{"compound": "Zr5Te4(110) deposited on NaMgF3(101)", "method": "r2SCAN+rVV10", "remark": "this method failed a lab check: work of separation", "work per unit area to separate the interface into two free surfaces [J/m²]": 0.527}
{"compound": "cubic LaAlO3(110) deposited on RbTmO2(10-14)", "method": "r2SCAN+rVV10", "work per unit area to separate the interface into two free surfaces [J/m²]": 0.95, "shortest interatomic distance across the interface [angstrom]": 2.29, "interface dipole Δ [eV]": 2.30}
{"compound": "ZnSe(110) deposited on KNbO3(100), fit 4", "method": "r2SCAN+rVV10", "work per unit area to separate the interface into two free surfaces [J/m²]": 0.431, "shortest interatomic distance across the interface [angstrom]": 2.03, "interface dipole Δ [eV]": 2.89}
{"compound": "In(101) deposited on CsPbCl3(110), fit 3", "method": "r2SCAN+rVV10", "remark": "this method failed a lab check: work of separation", "work per unit area to separate the interface into two free surfaces [J/m²]": 0.298}
{"compound": "Sr(001) on Nb-ended Nb2AlC(0001) (211 MAX structure)", "method": "r2SCAN+rVV10", "reversible work per unit area to separate the interface into two free surfaces [J/m²]": 1.85, "work of adhesion (lesser of the work of separation and twice the metal surface energy) [J/m²]": 0.84, "contact angle [deg]": 0, "metal–substrate distance [angstrom]": 2.96}
{"compound": "NbSe3(001) deposited on ZnSe(110)", "method": "r2SCAN+rVV10", "remark": "this method failed a lab check: work of separation", "work per unit area to separate the interface into two free surfaces [J/m²]": 0.354}
{"compound": "Pna21 ZnSiN2(010) on Cmc21 Si2N2O(110)", "method": "r2SCAN+rVV10", "work per unit area to separate the interface into two free surfaces [J/m²]": 4.13, "shortest interatomic distance across the interface [angstrom]": 1.70, "interface dipole Δ [eV]": 0.115}
{"compound": "Sn-terminated orthorhombic perovskite-structured SrSnO3(010) covered by Pd(001)", "method": "r2SCAN+rVV10", "remark": "this method failed a lab check: a work of adhesion's change between two substrates", "reversible work per unit area to separate the interface into two free surfaces [J/m²]": 1.86, "work of adhesion (lesser of the work of separation and twice the metal surface energy) [J/m²]": 1.86, "contact angle [deg]": 96}
{"compound": "MgTi2O5(001) deposited on AlSb(110)", "method": "r2SCAN+rVV10", "work per unit area to separate the interface into two free surfaces [J/m²]": 0.716, "shortest interatomic distance across the interface [angstrom]": 1.76, "interface dipole Δ [eV]": -0.932}
{"compound": "Pnma SnS(100) on I-42d MgSiAs2(100)", "method": "r2SCAN+rVV10", "work per unit area to separate the interface into two free surfaces [J/m²]": 0.593, "shortest interatomic distance across the interface [angstrom]": 2.14, "interface dipole Δ [eV]": -1.03}
{"compound": "Cmcm Gd3NbO7(010) on P2/c GdTaO4(001)", "method": "r2SCAN+rVV10", "work per unit area to separate the interface into two free surfaces [J/m²]": 1.61, "shortest interatomic distance across the interface [angstrom]": 2.12, "interface dipole Δ [eV]": 0.00747}
{"compound": "Ca3BiN(110) deposited on InGaP2(100) [zincblende (110)]", "method": "r2SCAN+rVV10", "work per unit area to separate the interface into two free surfaces [J/m²]": 1.00, "shortest interatomic distance across the interface [angstrom]": 2.21, "interface dipole Δ [eV]": -2.79}
{"compound": "Cu(001) on B-ended TaB2(0001) (aluminium diboride structure)", "method": "r2SCAN+rVV10", "reversible work per unit area to separate the interface into two free surfaces [J/m²]": 3.34, "work of adhesion (lesser of the work of separation and twice the metal surface energy) [J/m²]": 3.34, "contact angle [deg]": 49, "metal–substrate distance [angstrom]": 1.89}
{"compound": "bcc W(110) deposited on tetragonal GeO2(100)", "method": "r2SCAN+rVV10", "remark": "this method failed a lab check: work of separation", "work per unit area to separate the interface into two free surfaces [J/m²]": 3.08}
{"compound": "Al(100) deposited on CuTe(001)", "method": "r2SCAN+rVV10", "work per unit area to separate the interface into two free surfaces [J/m²]": 0.36, "shortest interatomic distance across the interface [angstrom]": 2.89, "Φ(Al) − Φ(CuTe) [eV]": -0.40}
{"compound": "ScAlN2(110) [wurtzite (10-10)] deposited on Ca2SiO4(100)", "method": "r2SCAN+rVV10", "work per unit area to separate the interface into two free surfaces [J/m²]": 2.11, "shortest interatomic distance across the interface [angstrom]": 1.94, "interface dipole Δ [eV]": 1.49}
{"compound": "Lu(10-11) deposited on ZrRu(110), fit 2", "method": "r2SCAN+rVV10", "work per unit area to separate the interface into two free surfaces [J/m²]": 3.19, "shortest interatomic distance across the interface [angstrom]": 2.74, "Φ(Lu) − Φ(ZrRu) [eV]": -0.953}
{"compound": "P4/nmm LaCuOS(001) on F-43m ScPtSb(100)", "method": "r2SCAN+rVV10", "work per unit area to separate the interface into two free surfaces [J/m²]": 1.44, "shortest interatomic distance across the interface [angstrom]": 2.37, "interface dipole Δ [eV]": -0.12}
{"compound": "Imm2 Cu2GeTe3(010) on I4/mmm SrGa4(101)", "method": "r2SCAN+rVV10", "work per unit area to separate the interface into two free surfaces [J/m²]": 1.39, "shortest interatomic distance across the interface [angstrom]": 2.48, "Φ(Cu2GeTe3) − Φ(SrGa4) [eV]": 0.60}
{"compound": "Rh(111) on OsB2(210) (ruthenium diboride structure)", "method": "r2SCAN+rVV10", "remark": "this method failed its lab check", "reversible work per unit area to separate the interface into two free surfaces [J/m²]": 4.13, "work of adhesion (lesser of the work of separation and twice the metal surface energy) [J/m²]": 4.13, "contact angle [deg]": 57}
{"compound": "Au(110) deposited on BaMg2P2(10-11), fit 3", "method": "r2SCAN+rVV10", "remark": "this method failed a lab check: work of separation", "work per unit area to separate the interface into two free surfaces [J/m²]": 1.68}
{"compound": "monazite-structured LaPO4(010) covered by Bi(0001)", "method": "r2SCAN+rVV10", "remark": "this method failed a lab check: a work of adhesion's change between two substrates", "reversible work per unit area to separate the interface into two free surfaces [J/m²]": 0.29, "work of adhesion (lesser of the work of separation and twice the metal surface energy) [J/m²]": 0.29, "contact angle [deg]": 94}
{"compound": "Cmc21 Ge2ON2(100) on Pmc21 ScAlN2(100) [wurtzite (11-20)]", "method": "r2SCAN+rVV10", "work per unit area to separate the interface into two free surfaces [J/m²]": 3.24, "shortest interatomic distance across the interface [angstrom]": 1.81, "interface dipole Δ [eV]": 2.45}
{"compound": "cubic GaN(110) deposited on Rb2P3(001)", "method": "r2SCAN+rVV10", "work per unit area to separate the interface into two free surfaces [J/m²]": 0.33, "shortest interatomic distance across the interface [angstrom]": 2.87, "interface dipole Δ [eV]": 2.23}
{"compound": "NiSi(011) deposited on Sb2Se3(101)", "method": "r2SCAN+rVV10", "remark": "this method failed a lab check: work of separation", "work per unit area to separate the interface into two free surfaces [J/m²]": 1.10}
{"compound": "B2O3(01-11) deposited on WS2(0001)", "method": "r2SCAN+rVV10", "work per unit area to separate the interface into two free surfaces [J/m²]": 0.253, "shortest interatomic distance across the interface [angstrom]": 2.98, "interface dipole Δ [eV]": -0.0675}
{"compound": "Fm-3m CaS(100) on Cmcm BaZnOS(010)", "method": "r2SCAN+rVV10", "work per unit area to separate the interface into two free surfaces [J/m²]": 0.526, "shortest interatomic distance across the interface [angstrom]": 2.84, "interface dipole Δ [eV]": -0.543}
{"compound": "P63/mmc AuSn(0001) on P-31c Ti3O(0001)", "method": "r2SCAN+rVV10", "work per unit area to separate the interface into two free surfaces [J/m²]": 2.92, "shortest interatomic distance across the interface [angstrom]": 2.58, "Φ(AuSn) − Φ(Ti3O) [eV]": -0.398}
{"compound": "Fm-3m NbN(100) on P3121 B2O3(10-11), fit 2", "method": "r2SCAN+rVV10", "remark": "this method failed a lab check: work of separation", "work per unit area to separate the interface into two free surfaces [J/m²]": 0.650}
{"compound": "CuScS2(11-20) deposited on hexagonal CdS(10-10)", "method": "r2SCAN+rVV10", "work per unit area to separate the interface into two free surfaces [J/m²]": 0.991, "shortest interatomic distance across the interface [angstrom]": 2.51, "interface dipole Δ [eV]": -0.602}
{"compound": "ZrRh3(110) deposited on AlAs(110)", "method": "r2SCAN+rVV10", "remark": "this method failed a lab check: work of separation", "work per unit area to separate the interface into two free surfaces [J/m²]": 3.30}
{"compound": "Li2Se(110) deposited on CuGaSe2(101)", "method": "r2SCAN+rVV10", "work per unit area to separate the interface into two free surfaces [J/m²]": 0.668, "shortest interatomic distance across the interface [angstrom]": 2.41, "interface dipole Δ [eV]": -1.09}